When β-La2WO6 (P212121) is calculated with HSE, the unit cell volume (72 atoms) is 996.5 Å³ and the volume per atom is 13.84 Å³.
When Ta3W (P4/mmm) is calculated with GGA-PBEsol, the unit cell volume (Z = 1) is 68.30 Å³.
We ran r²SCAN on BaAgSb (P-6m2) and found that its unit cell volume is 287.3 Å³ and its number of atoms in the cell is 9.
When RbCsMgCl4 (I4mm) is calculated with GGA-PBEsol, the unit cell volume is 412.5 Å³ and the number of atoms in the cell is 14.
When Mg2AuNi (P4/mmm) is calculated with rMS-RPBEl, the unit cell volume (4 atoms) is 63.79 Å³.
We ran GGA-PBE on NaSnIBr2 (P4/mmm) and found that its unit cell volume (Z = 1) is 210.9 Å³.
We ran HSEsol on La2BeGeO6 (Fm-3m) and found that its unit cell volume (40 atoms) is 412.8 Å³ and its volume per atom is 10.32 Å³.
We ran r²SCAN on Li2HgSn (P4/nmm) and found that its unit cell volume is 157.0 Å³, its number of formula units Z is 2 and its volume per atom is 19.63 Å³.
We ran r²SCAN on RhPt2Cu2Ni3 (C2/m) and found that its unit cell volume is 198.6 Å³, its number of formula units Z is 2 and its volume per atom is 12.41 Å³.
We ran PBE+U on Rb2InVF6 (P-1) and found that its unit cell volume is 192.5 Å³ and its number of formula units Z is 1.
We ran B3PW91 on Au2ZnSiTe4 (I-4) and found that its unit cell volume (16 atoms) is 472.7 Å³ and its volume per atom is 29.54 Å³.
When Cu29Be3Ge4 (C2/m) is calculated with r²SCAN, the unit cell volume is 829.4 Å³, the number of atoms in the cell is 72 and the volume per atom is 11.52 Å³.
We ran MACE-MPA-0 (machine-learned potential) on Co3Ag3Ga2 (Pmmm) and found that its unit cell volume is 117.8 Å³ and its number of formula units Z is 1.
We ran r²SCAN on La2Ir (I4/m) and found that its unit cell volume is 928.3 Å³ and its number of atoms in the cell is 24.
We ran AM05 on LaAg2 (P6/mmm) and found that its unit cell volume (Z = 1) is 70.35 Å³.
We ran r²SCAN on Sr3CrN3 (P63/m) and found that its unit cell volume is 273.6 Å³, its number of formula units Z is 2 and its volume per atom is 19.54 Å³.
When La9Ce3N13 (R3) is calculated with r²SCAN, the unit cell volume (hexagonal axes, Z = 3) is 1391 Å³.
We ran PET-OMat-S (machine-learned potential) on Sr2Ag2MgO2Se2 (I4/mmm) and found that its unit cell volume is 340.2 Å³, its number of formula units Z is 2 and its volume per atom is 18.90 Å³.
When ordered CaSn0.5Ge0.5 (Amm2) is calculated with GGA-PBE, the unit cell volume (8 atoms) is 224.0 Å³.
We ran PET-OMat-S (machine-learned potential) on Heusler TmPd2Sn and found that its unit cell volume (16 atoms) is 306.8 Å³.
We ran SevenNet-l3i5 (machine-learned potential) on Er2Ni2Al (Immm) and found that its unit cell volume (Z = 2) is 183.5 Å³.
When FrSb (P212121) is calculated with r2SCAN+rVV10, the unit cell volume is 774.4 Å³ and the number of formula units Z is 8.
We ran SCAN+rVV10 on 1T-tantalum disulfide and found that its unit cell volume (3 atoms) is 57.68 Å³ and its volume per atom is 19.23 Å³.
When Mg5Se4Te (R3m) is calculated with HSE, the unit cell volume (hexagonal axes, 30 atoms) is 832.4 Å³ and the volume per atom is 27.75 Å³.
When TiNb4Ru5 (P4/mmm) is calculated with r²SCAN, the unit cell volume is 155.0 Å³, the number of atoms in the cell is 10 and the volume per atom is 15.50 Å³.
We ran rVV10 on InSb (P4/nmm) and found that its unit cell volume (Z = 2) is 121.7 Å³.
We ran optB88-vdW on Ti3MoNi2 (P4/mmm) and found that its unit cell volume (6 atoms) is 85.63 Å³.
When cubic cesium lead fluoride (Pm-3m) is calculated with PBE0, the unit cell volume is 115.2 Å³ and the number of atoms in the cell is 5.
When InAg3Se2 (Pmmm) is calculated with PET-OMAD-S (machine-learned potential), the unit cell volume (Z = 1) is 150.4 Å³.
When PbSbO2I (Cmcm) is calculated with HSE, the unit cell volume is 443.6 Å³ and the number of formula units Z is 4.
We ran GFN1-xTB (tight binding) on hcp platinum (P63/mmc) (remark: doubtful: it relaxed to a cell whose proportions differ from the given one's by over 8%) and found that its unit cell volume (2 atoms) is 35.25 Å³.
We ran PBE+U on Ni2CrO5 (Cmcm) and found that its unit cell volume (Z = 4) is 348.5 Å³ and its volume per atom is 10.89 Å³.